Calculated properties

## KMnBi in P4/nmm
r²SCAN+rVV10 and HSE06 results
strongest infrared line: 151 cm-1
strongest infrared line's intensity: 151 km/mol
total infrared intensity: 250 km/mol
highest polar longitudinal frequency: 184 cm-1

## alpha-Zn2V2O7 in C2/c
DFT-r2SCAN results
strongest infrared line: 685 cm-1
strongest infrared line's intensity: 3597 km/mol
total infrared intensity: 11059 km/mol
highest polar longitudinal frequency: 997 cm-1

## CuPtF6 in P-1
r²SCAN and HSE06 results
strongest infrared line: 560 cm-1
strongest infrared line's intensity: 535 km/mol
total infrared intensity: 1872 km/mol
highest polar longitudinal frequency: 650 cm-1

## CaYCuSe2S in Cmcm
DFT-r2SCAN results
strongest infrared line: 166 cm-1
strongest infrared line's intensity: 465 km/mol
total infrared intensity: 2048 km/mol
highest polar longitudinal frequency: 289 cm-1

## Sr2GeO4 in Pna21
DFT-r2SCAN results
strongest infrared line: 706 cm-1
strongest infrared line's intensity: 448 km/mol
total infrared intensity: 3788 km/mol
highest polar longitudinal frequency: 819 cm-1

## SrIn2S4 in Cccm
r²SCAN+rVV10 and r²SCAN results
strongest infrared line: 229 cm-1
strongest infrared line's intensity: 426 km/mol
total infrared intensity: 2247 km/mol
highest polar longitudinal frequency: 353 cm-1

## Ca2CuO2Cl2 in I4/mmm
r²SCAN and HSE06 results
strongest infrared line: 630 cm-1
strongest infrared line's intensity: 986 km/mol
total infrared intensity: 3103 km/mol
highest polar longitudinal frequency: 684 cm-1

## Sr2ScGaO5 in Ima2
DFT-r2SCAN results
strongest infrared line: 308 cm-1
strongest infrared line's intensity: 942 km/mol
total infrared intensity: 7178 km/mol
highest polar longitudinal frequency: 735 cm-1